| crystal | space group | method | result |
|---|---|---|---|
| CsNa<sub>3</sub>Sr<sub>4</sub>Cl<sub>12</sub> | Im-3 | r2SCAN+rVV10 | cell volume (40 atoms) 1210 Å³; volume per atom 30.24 Å³ |
| CaPdBN | P4/nmm | PBEsol | cell volume (Z = 2) 105.5 Å³; volume per atom 13.19 Å³ |
| HfZrO<sub>4</sub> | Pc | PBEsol | cell volume (12 atoms) 138.2 Å³ |
| TaVO5 | Pm | PBE+U | cell volume (Z = 1) 90.92 Å³ |
| CaMn<sub>2</sub>F<sub>10</sub> | C2 | r2SCAN+U | cell volume (26 atoms) 375.2 Å³ |
| Li3AlSb2 | Ibam | r2SCAN | cell volume 527.8 Å³; number of formula units Z 4 |
| MgHgPb<sub>2</sub>P<sub>4</sub> | I-4 | PBEsol+D3(BJ) | cell volume 412.1 Å³; number of atoms in the cell 16; volume per atom 25.76 Å³ |
| CaFeCoAs₂ | I4̄m2, tetragonal | r2SCAN | cell volume 176.1 Å³; number of atoms in the cell 10 |
| NaInBr<sub>4</sub> | P3m1 | LDA | cell volume 157.3 Å³; number of atoms in the cell 6 |
| ZrNiAl-type ScRuSi | - | r2SCAN | cell volume (Z = 3) 138.2 Å³ |
| SiGe | R3m | Tersoff (force field) | cell volume (hexagonal axes, 24 atoms) 510.6 Å³ |
| Cd<sub>4</sub>B<sub>6</sub>O<sub>12</sub>S | I-43m | r2SCAN | cell volume (46 atoms) 502.8 Å³ |
| Fe2SbAsS2 | P-1 | PBEsol | cell volume 180.3 Å³; number of formula units Z 2 |
| LaMnFeCrN<sub>4</sub> | I-4 | r2SCAN | cell volume (16 atoms) 194.6 Å³; volume per atom 12.16 Å³ |
| BiGa<sub>7</sub>P<sub>8</sub>Se<sub>32</sub> | I222 | optB86b-vdW | cell volume 2674 Å³; number of formula units Z 2 |
| Mo<sub>2</sub>Al<sub>3</sub> | C2/m | optB86b-vdW | cell volume (10 atoms) 151.2 Å³; volume per atom 15.12 Å³ |
| ZrNi2Si2 | I4/mmm | r2SCAN | cell volume (Z = 2) 135.7 Å³ |
| MgCd3S3Se | Cm | BEEF-vdW | cell volume 426.3 Å³; number of formula units Z 2 |
| GaAl<sub>3</sub>AsP<sub>2</sub>Bi | Cm | r2SCAN | cell volume (Z = 2) 377.6 Å³ |
| MgSnSe2 | P-3m1 | r2SCAN | cell volume (4 atoms) 97.39 Å³; volume per atom 24.35 Å³ |
| VIrGa | P-62m | r2SCAN | cell volume (Z = 3) 125.6 Å³ |
| ScNb<sub>2</sub>O<sub>6</sub> | P2<sub>1</sub>/c | r2SCAN | cell volume 213.8 Å³; number of atoms in the cell 18; volume per atom 11.88 Å³ |
| Sm<sub>2</sub>S<sub>2</sub>IBr | Pc | PBE | cell volume 349.8 Å³; number of formula units Z 2 |
| Sc5Ge3 | P63/mcm | r2SCAN | cell volume 321.9 Å³; number of atoms in the cell 16 |